First-principles data

orthorhombic VNiRhIr (Pmmm, no. 47) was studied in r2SCAN meta-GGA, where its principal EFG component Vzz at the V site equals -1.51 ×10²¹ V/m², its ηQ(V) equals 0.82, its unsigned quadrupole coupling constant (QCC) of V equals 1.90 MHz, its highest V NQR frequency equals 0.377 MHz and its principal EFG component Vzz at the Ni site equals -0.87 ×10²¹ V/m².
Within r2SCAN meta-GGA, KSr3PtO6 (R-3c) is found to have a strontium 4d density of states at the Fermi energy per eV per strontium atom of 0.052, a platinum 5d density of states at the Fermi energy per eV per platinum atom of 1.35 and an oxygen 2p density of states at the Fermi energy per eV per oxygen atom of 0.41.
triclinic AgSeO4 (P-1, no. 2) was studied in r2SCAN meta-GGA, where its second-order elastic constant C11 equals 49.8 GPa, its second-order elastic constant C12 equals 14.9 GPa, its second-order elastic constant C13 equals 32.2 GPa, its second-order elastic constant C22 equals 45.6 GPa, its second-order elastic constant C23 equals 30.4 GPa and its second-order elastic constant C33 equals 47.9 GPa.
Within PBEsol+SOC, orthorhombic TiCoNi (Imma, no. 74) (remark: doubtful: it includes the strain energy of another functional's geometry) is found to have a mixing enthalpy with respect to Fd-3m TiCo2 and Fd-3m TiNi2 of 28.46 meV atom⁻¹.
Within r2SCAN meta-GGA, triclinic ZnGaON (P1, no. 1) is found to have an electronic DOS at the Fermi energy of 0.021 per eV per atom.
AgMnO3 (Cmmm) was studied in HSE06 hybrid DFT, where its largest unsigned sphere-projected magnetic moment among manganese sites equals 2.68 μ_B, its largest unsigned sphere-projected magnetic moment among silver sites equals 0.43 μ_B and its largest unsigned sphere-projected magnetic moment among oxygen sites equals 0.35 μ_B.
Ba2Pd6InSi (R-3m) was studied in r2SCAN meta-GGA, where its formation energy equals -0.66 eV per atom.
CsRb2MgBr5 (Immm) was studied in PET-MAD-S 1.6+D3(BJ) (machine-learned potential), where its mean atomic volume equals 36.3 Å³/atom.
Within r2SCAN meta-GGA, SrLaPd2P2 (P63/mmc) is found to have a formation energy of -1.29 eV per atom.
Within r²SCAN+rVV10 with HSE06 band edges, Dy(Cd) in hexagonal cadmium sulfide (CdS) (P63mc, no. 186) (at (0, 0, 0), Wyckoff 2a) (remark: 4f levels left out) is found to have a donor level (+1/0) above Ev of 2.15 eV and a donor level (+1/0) below Ec of 0.03 eV.
Within r2SCAN meta-GGA, monoclinic Ca3Pd2P4 (C2/m, no. 12) is found to have a CIE L* of 66, an a* coordinate in CIELAB color space of 1, a CIE b* of -5 and a chroma (C*ab) of 5.
tetragonal Mn3GeC (I4/mcm, no. 140) was studied in r2SCAN meta-GGA, where its product of resistivity and electron mean free path along the least favourable axis equals 40.7 ×10⁻¹⁶ Ω m² and its spin polarization P of the electric current equals -64 %.
rhombohedral Y2V2Co15 (R-3m, no. 166) was studied in r2SCAN meta-GGA, where its average Bader volume per Y atom equals 14.1 Å³, its average Bader volume per V atom equals 10.3 Å³ and its average Bader volume per Co atom equals 12.9 Å³.
Within r²SCAN+rVV10, monolayer GaTe on Ag(111) is found to have a Wad (unrelaxed) of 0.631 J/m², an interfacial separation d_int of 2.751 Å and a contact work function of 4.279 eV.
Within HSE06 + spin-orbit coupling, conduction electrons in orthorhombic GaNb3O9 (Pmc21, no. 26) is found to have a S (900 K, doping 1e+18 cm⁻³) of -746 uV/K, a S (900 K, doping 1e+19 cm⁻³) of -547 uV/K, a S (900 K, doping 1e+20 cm⁻³) of -350 uV/K and a S (900 K, doping 1e+21 cm⁻³) of -157 uV/K.
Within r2SCAN meta-GGA, hexagonal Mg4Pt2AlGe (P-6m2, no. 187) is found to have an electronic DOS at the Fermi energy of 0.15 per eV per atom.